{"formula": "Ti4Nb2Ni9", "sg": "Cm", "xc": "r²SCAN", "unit-cell volume [Å³]": 384.6, "number of formula units Z": 2}
{"formula": "PrTeCl", "sg": "P4/nmm", "xc": "r²SCAN", "unit-cell volume (6 atoms) [Å³]": 166.3}
{"formula": "K3W2O7", "sg": "I4/mmm", "xc": "r2SCAN+rVV10", "unit-cell volume [Å³]": 323.3, "number of formula units Z": 2, "volume per atom [Å³]": 13.47}
{"formula": "BaZnSi", "sg": "P63/mmc", "xc": "HSE12s", "unit-cell volume [Å³]": 163.9, "number of atoms in the cell": 6}
{"formula": "InAl2P3", "sg": "I-4m2", "xc": "DFT-LDA", "unit-cell volume (Z = 2) [Å³]": 259.1}
{"formula": "ordered AlP0.75As0.25", "sg": "Amm2", "xc": "GGA-PBE", "unit-cell volume [Å³]": 343.9, "number of atoms in the cell": 16, "volume per atom [Å³]": 21.50}
{"formula": "In2Ga2P3Sb", "sg": "Cmm2", "xc": "PET-OMAD-S (machine-learned potential)", "unit-cell volume [Å³]": 394.7, "number of formula units Z": 2}
{"formula": "Au5Hg", "sg": "P3m1", "xc": "GGA-PBE", "unit-cell volume (Z = 2) [Å³]": 224.9, "volume per atom [Å³]": 18.74}
{"formula": "La2AlLuO6", "sg": "Pm", "xc": "SevenNet-0 (machine-learned potential)", "unit-cell volume (Z = 1) [Å³]": 167.0, "volume per atom [Å³]": 16.70}
{"formula": "K7Cu5Si5H10", "sg": "P321", "xc": "HSE", "unit-cell volume [Å³]": 645.6, "number of atoms in the cell": 27}
{"formula": "RbLiTiF6", "sg": "P312", "xc": "GGA-PBEsol", "unit-cell volume (Z = 1) [Å³]": 143.4, "volume per atom [Å³]": 15.93}
{"formula": "Mg4Pd7As6", "sg": "Im-3m", "xc": "GGA-PBE", "unit-cell volume (34 atoms) [Å³]": 584.1}